DFT results

1. Al2In3N4As (Imm2): PBEsol cell volume (20 atoms) 306.9 Å³
2. γ-pentaniobium trisilicide: PET-OMAD-S (machine-learned potential) cell volume 255.9 Å³, number of formula units Z 2
3. Ni2La5Si3 (P63/m): r²SCAN cell volume (Z = 4) 993.6 Å³
4. W10ScY (C2/m): HSE06 cell volume (24 atoms) 400.9 Å³, volume per atom 16.70 Å³
5. Zn3CdSe3Te (Pmm2): HISS cell volume 204.0 Å³, number of formula units Z 1
6. Mo2CaBaO8 (I-4): r²SCAN cell volume 357.3 Å³, number of formula units Z 2, volume per atom 14.89 Å³
7. Ba3O (C2221): r²SCAN cell volume 634.1 Å³, number of formula units Z 4, volume per atom 39.63 Å³
8. RhCdTlI6 (P312): HSE06 cell volume 362.9 Å³, number of formula units Z 1